Computed values

Within PET-MAD-S 1.6 (machine-learned potential), Hf3 Si2 W1 (C2) is found to have a cell volume V (24 atoms) of 413.6 Å³. FeCoSb2O8 (Imm2) was studied in PBE+U, where its cell volume V equals 271.2 Å³ and its number of formula units Z equals 2.